Calculated properties

compound & symmetry & system & functional & result \\
\hline
Cs(C2HO4)(C2H2O4)·2H2O & #2 & (-121) face, outermost layer O, subsurface O and H & r²SCAN+rVV10 & calculated gap at face 3.08 eV \\
Ba2CaSnSe4 & #10 & - & r²SCAN+rVV10 shifted to the HSE06 gap & refractive index at long wavelengths 2.59; electronic permittivity 6.70; refractive index at 589 nm 2.86; birefringence at long wavelengths 0.051; birefringence at 589 nm 0.069; onset of direct absorption at 1 per μm 2.52 eV \\
ordered Ba0.5Ca0.5Ag2 & #191 & - & DFT (r2SCAN) & states at the Fermi level 0.30 per eV per atom \\
TiV2Cr & #123 & neutral H interstitial defect, 32-atom host supercell & DFT (PBEsol) & density of states within about 0.4 eV of the Fermi level 1.357 states/eV per atom \\